When orthorhombic Ti<sub>2</sub>TaRh<sub>5</sub> (Pbam) is calculated with r²SCAN, the permittivity at 633 nm (ε1) is 10 and the permittivity at 633 nm (ε2) is 29.
We ran r2SCAN+U on monoclinic YTi(PO<sub>4</sub>)<sub>2</sub> (C2) and found that its Curie Weiss temperature is -0.38 K.
We ran r²SCAN on monoclinic CuAlW<sub>2</sub>O<sub>8</sub> (P2/c) and found that its volume is 10 Å³/atom.
When monoclinic Li<sub>2</sub>Ni<sub>3</sub>TeO<sub>8</sub> (C2/m) is calculated with r2SCAN+U, the mean Bader basin volume (Li) is 3.2 Å³, the mean Bader basin volume (Ni) is 8.1 Å³, the mean Bader basin volume (Te) is 8.5 Å³ and the mean Bader basin volume (O) is 13.2 Å³.
When trigonal Cs<sub>2</sub>RbBr<sub>3</sub> (P-3m1) is calculated with r2SCAN+rVV10, the mean Bader basin volume (Cs) is 40.8 Å³, the mean Bader basin volume (Rb) is 30.2 Å³ and the mean Bader basin volume (Br) is 48.7 Å³.
When Ca3Mn2N4 (Pnna) is calculated with r²SCAN, the electron density of states mass is 12 m_e, the effective density of conduction states at 300 K is 1e+21 per cm³, the distance to the next conduction band of its spin is 0.00 eV, the hole mass is 1.6 m_e, the hole density of states mass is 1.5 m_e and the effective density of valence states at 300 K is 4.7e+19 per cm³.
When triclinic Na<sub>2</sub>Cu<sub>5</sub>Si<sub>4</sub>O<sub>14</sub> (P-1) is calculated with r2SCAN+U+rVV10, the energy of formation is -2.1 eV/atom.
We ran r2SCAN+rVV10 with HSE06 band edges on a substitutional F impurity at the S site in triclinic ordered GeSe<sub>0.875</sub>S<sub>0.125</sub> (P-1) (in the growth that favours it most) and found that its formation energy with Fermi level in mid gap is 1.31 eV.
We ran r2SCAN with HSE06 band edges on interstitial F in orthorhombic SrVO<sub>2</sub>(SeO<sub>3</sub>)F (Pbca) and found that its zero phonon line (hole capture at charge -1) is 2.66 eV, its relaxation energy (hole capture at charge -1) is 1.66 eV, its emission peak if radiative (hole capture at charge -1) is 1.00 eV and its emission width at 300 K (hole capture at charge -1) is 0.75 eV.
When PtAlCrO6 (P42nm) is calculated with r²SCAN, the net moment is 0.1 μB/atom.
When orthorhombic BaTbMn<sub>2</sub>O<sub>6</sub> (Cmmm) is calculated with HSE (remark: 4f levels left out), the theoretical gap of one spin is 4.19 eV.
When monoclinic Cu<sub>3</sub>ZrO<sub>4</sub> (C2/m) is calculated with r2SCAN+U, the net moment is 0.0 μB/atom.
We ran r²SCAN on orthorhombic ScZnGa<sub>6</sub> (Cmmm) and found that its width of hyperbolic range is 0.00 eV and its mean interband ε2 from 800 to 2500 nm is 85.
We ran HSE on cubic CoTa (Pm-3m) (remark: not the ground state) and found that its density of states within about 0.2 eV of the Fermi level is 0.180 states/eV per atom, its spin polarisation near the Fermi level is 24.88 % and its largest spin moment on one atom is 1.841 μB.
When AgIn2SbTe2 (I-4m2) is calculated with QSGW, the theoretical band gap is 0.7 eV.
When In2Sn3S7 (P21/m) is calculated with HSE, the theoretical widest gap near the Fermi level is 1.077 eV and the theoretical gap between filled and empty levels is 1.077 eV.
When tetragonal Y<sub>5</sub>Ni<sub>2</sub>Bi (I4/mcm) is calculated with r²SCAN, the bulk modulus is 63 GPa.
When A15 Cr<sub>3</sub>Ge is calculated with r²SCAN, the elastic constant (C11) is 225 GPa, the elastic constant (C12) is -1.8 GPa and the elastic constant (C44) is 99.7 GPa.
We ran r2SCAN+rVV10 on cubic Ba<sub>4</sub>Sb<sub>3</sub> (I-43d) and found that its absorption of a small sphere in water (400 to 700 nm) is 12 μm²/μm³ and its absorption of a small sphere in water (700 to 1350 nm) is 6.6 μm²/μm³.
We ran r²SCAN on monoclinic Sc<sub>2</sub>NiGa<sub>3</sub> (Cm) (remark: metallic, and in good metals electrons carry most of the heat) and found that its bulk over shear modulus is 1.72, its longitudinal sound speed is 5.52 km/s, its transverse sound speed is 3.16 km/s, its mean sound speed is 3.51 km/s, its Debye temperature is 409 K and its minimum lattice thermal conductivity is 1.0 W/(m K).
When orthorhombic MgNiSnO<sub>4</sub> (Imma) is calculated with r2SCAN+U (remark: without LO-TO splitting), the top optical phonon is 657 cm-1.
We ran r²SCAN on tetragonal Ti<sub>2</sub>CoIr<sub>2</sub>AuAl<sub>2</sub> (P-4m2) and found that its states at the Fermi level is 0.52 per eV per atom.
We ran r2SCAN+rVV10 on triclinic C<sub>10</sub>H<sub>14</sub>LiN<sub>5</sub>O<sub>3</sub> (P-1) and found that its electrons per atom (filled shells, C 2p) is 2.7, its band centre from the valence band top (filled shells, C 2p) is -4.84 eV, its electrons per atom (filled shells, O 2p) is 4.5, its band centre from the valence band top (filled shells, O 2p) is -3.32 eV, its electrons per atom (filled shells, N 2p) is 3.4 and its band centre from the valence band top (filled shells, N 2p) is -3.13 eV.
When orthorhombic Zr<sub>3</sub>FeIr<sub>2</sub> (Cmmm) is calculated with r²SCAN, the states at the Fermi level per eV per atom of its element (Zr 4d) is 0.54, the states at the Fermi level per eV per atom of its element (Fe 3d) is 0.47 and the states at the Fermi level per eV per atom of its element (Ir 5d) is 0.59.